O6SrTa2 (space group P-31m) / r2SCAN / computed dE_g^dir/d ln V: -0.56 eV / modulus of hydrostatic compression: 88.7 GPa
Al4GeO8 (space group C2/m), Mg-on-Al substitution (Mg(Al)), Wyckoff site 4i, x = 0.24, y = 0, z = 0.64 / r2SCAN with HSE06 band edges (remark: further charges may be stable) / charge-state transition level (0/1-) referenced to the VBM: 1.70 eV / charge-state transition level (0/1-) under the CBM: 4.25 eV
Mg2GeSe4 (space group Pnma), Mg on Ge's site, in the growth that favours it most / r2SCAN with HSE06 band edges (remark: further charges may be stable) / formation energy (EF = Eg/2): 1.54 eV
Ba2O6SnTi (space group Fm-3m), missing O atom (V(O)) / r2SCAN with HSE06 band edges (remark: further charges may be stable) / charge-state transition level (2+/0) referenced to the VBM: 2.62 eV / charge-state transition level (2+/0) under the CBM: 1.86 eV
Pt2S6Ti (space group C2/m) / r2SCAN+rVV10 / modulus of elasticity in shear: 22.2 GPa / Young's modulus of elasticity: 56.4 GPa / Poisson's ratio ν: 0.27 / mass per unit volume: 5.88 g/cm^3 / modulus of hydrostatic compression: 32.0 GPa / A^U: 5.4
FeHfMnTa (space group P4mm) / r2SCAN / DOS(EF): 0.25 per eV per atom
Te4V2Zn (space group C2/m) / HSE12 / cell volume per atom: 25 Å³/atom
C2VW (space group P31m) / rev-vdW-DF2 / N(E) within ~0.4 eV of EF: 0.384 states/eV per atom
CaO8Sr2V2 (space group R-3m), conduction-band electrons / r2SCAN with spin–orbit coupling / S at carrier concentration 1e+18 cm⁻³ and T = 300 K: -691 uV/K / S at carrier concentration 1e+19 cm⁻³ and T = 300 K: -493 uV/K / S at carrier concentration 1e+20 cm⁻³ and T = 300 K: -297 uV/K / S at carrier concentration 1e+21 cm⁻³ and T = 300 K: -118 uV/K
Ba2O7Os2 (space group Fd-3m) / MS0 (remark: doubtful: it includes the strain energy of another functional's geometry) / heat of formation: -1.6 eV/atom
Mg13Ti5O12N6 (space group C2/m) / r2SCAN / cell volume per atom: 9 Å³/atom
Hf2NZr6 (space group P-3m1) / r2SCAN / modulus of elasticity in shear: 49 GPa / Young's modulus of elasticity: 128 GPa
LaSeF (space group Pnma) / r2SCAN+rVV10 / m*h,a: 0.92 m_e / hole effective mass along b: 3.7 m_e / hole effective mass along c: 4.0 m_e
gamma-AlTi (space group P4/mmm), [001] axis strained uniaxially by -1% / PBEsol (remark: without LO-TO splitting) / top zone-centre optical mode: 318 1/cm
Pb2ZrTiO6 (space group R3m), interstitial Co / HSE06 (remark: further charges may be stable) / charge-state transition level (4+/3+) referenced to the VBM: 0.17 eV / charge-state transition level (4+/3+) under the CBM: 3.72 eV / charge-state transition level (3+/2+) referenced to the VBM: 1.24 eV / charge-state transition level (3+/2+) under the CBM: 2.66 eV / charge-state transition level (2+/1+) referenced to the VBM: 2.47 eV / charge-state transition level (2+/1+) under the CBM: 1.43 eV
Sr2Au5Ga4 (space group Fmmm) / r2SCAN / worst-axis resistivity scaling figure of merit ρ0 × λ: 24.6 ×10⁻¹⁶ Ω m²